Computed values

Task: estimate the r²SCAN+rVV10 result for C16H6F10N2 in P-1.
Answer: shear modulus 6.1 GPa, Young's modulus 16.0 GPa, Poisson ratio 0.32, density 1.96 g/cm³, hydrostatic bulk modulus 13.4 GPa and universal anisotropy index 2.6

Q: What does DFT (r2SCAN) give for Sc$_{2}$Pd$_{3}$PtGa$_{2}$ in Pn$\bar{3}$m, No. 224?
A: The shear modulus is 27.9 GPa and the Young's modulus is 78.7 GPa.

Q: What does DFT (r2SCAN) give for ordered Sr$_{0.5}$Ca$_{0.5}$O$_{2}$ in C2/m, No. 12?
A: The shear modulus is 36 GPa and the Young's modulus is 93 GPa.

Task: estimate the DFT (r2SCAN) result for Y$_{2}$ScRh$_{4}$Ge$_{3}$ in P$\bar{4}$m2, No. 115.
Answer: shear modulus 37.4 GPa, Young's modulus 103 GPa, Poisson ratio 0.38, density 7.83 g/cm³, hydrostatic bulk modulus 141 GPa and universal anisotropy index 1.1

Q: What does DFT (r2SCAN) give for Zr$_{2}$CuGe in P2$_{1}$/m, No. 11?
A: The shear modulus is 67.9 GPa, the Young's modulus is 174 GPa, the Poisson ratio is 0.28, the density is 7.22 g/cm³, the hydrostatic bulk modulus is 133 GPa and the universal anisotropy index is 1.2.

Q: What does DFT (PBEsol) give for Si$_{3}$C$_{4}$P in P$\bar{4}$3m, No. 215?
A: The shear modulus is 144 GPa and the Young's modulus is 356 GPa.

Task: estimate the DFT (r2SCAN) result for CaHfNi4Si4 in P4/mmm.
Answer: shear modulus 70.2 GPa, Young's modulus 181 GPa, Poisson ratio 0.29, density 6.62 g/cm³, hydrostatic bulk modulus 144 GPa and universal anisotropy index 0.39

Q: What does DFT (r2SCAN) give for ordered Sr$_{2}$NBr$_{0.2}$Cl$_{0.8}$ in R$\bar{3}$m, No. 166?
A: The shear modulus is 32.4 GPa, the Young's modulus is 80.6 GPa, the Poisson ratio is 0.24, the density is 4.16 g/cm³, the hydrostatic bulk modulus is 52.5 GPa and the universal anisotropy index is 0.20.

Task: estimate the DFT (r2SCAN) result for V$_{3}$Al$_{2}$N in P4$_{1}$32, No. 213.
Answer: shear modulus 133 GPa, Young's modulus 328 GPa, Poisson ratio 0.24, density 5.13 g/cm³, hydrostatic bulk modulus 207 GPa and universal anisotropy index 0.03

Task: estimate the r²SCAN+rVV10 result for Na$_{2}$CaCeSe$_{4}$ in P2/m, No. 10.
Answer: shear modulus 23.5 GPa, Young's modulus 58.7 GPa, Poisson ratio 0.25, density 4.34 g/cm³, hydrostatic bulk modulus 38.1 GPa and universal anisotropy index 0.42

Task: estimate the DFT (r2SCAN) result for Rb$_{2}$TiMo$_{3}$O$_{12}$ in C2, No. 5.
Answer: shear modulus 9 GPa and Young's modulus 22 GPa

Task: estimate the DFT (r2SCAN) result for FeRhCu$_{2}$ in I$\bar{4}$m2, No. 119.
Answer: shear modulus 69.4 GPa, Young's modulus 185 GPa, Poisson ratio 0.34, density 9.59 g/cm³, hydrostatic bulk modulus 188 GPa and universal anisotropy index 1.5

Task: estimate the DFT (r2SCAN) result for ordered SrBr$_{1.6}$Cl$_{0.4}$ in P4/n, No. 85.
Answer: shear modulus 15 GPa and Young's modulus 38 GPa

Q: What does DFT (r2SCAN) give for Sc6TeSe5 in C2/m?
A: The shear modulus is 40.4 GPa, the Young's modulus is 104 GPa, the Poisson ratio is 0.29, the density is 5.16 g/cm³, the hydrostatic bulk modulus is 81.0 GPa and the universal anisotropy index is 2.0.

Task: estimate the DFT (r2SCAN) result for CaLaPd8B2 in P6/mmm.
Answer: shear modulus 56.5 GPa, Young's modulus 150 GPa, Poisson ratio 0.32, density 8.99 g/cm³, hydrostatic bulk modulus 141 GPa and universal anisotropy index 0.32

Q: What does r²SCAN+U give for 1T-Li$_{2}$MnO$_{2}$?
A: The shear modulus is 64.4 GPa, the Young's modulus is 163 GPa, the Poisson ratio is 0.26, the density is 3.65 g/cm³, the hydrostatic bulk modulus is 115 GPa and the universal anisotropy index is 0.64.

Q: What does r²SCAN+rVV10 give for C$_{4}$H$_{8}$AgNO$_{3}$S$_{2}$ in P2$_{1}$/c, No. 14?
A: The shear modulus is 5.4 GPa, the Young's modulus is 14.4 GPa, the Poisson ratio is 0.34, the density is 2.33 g/cm³, the hydrostatic bulk modulus is 14.9 GPa and the universal anisotropy index is 2.1.

Task: estimate the DFT (r2SCAN) result for Sr2ScS3 in P-3m1.
Answer: shear modulus 44.1 GPa, Young's modulus 108 GPa, Poisson ratio 0.23, density 3.72 g/cm³, hydrostatic bulk modulus 66.5 GPa and universal anisotropy index 0.67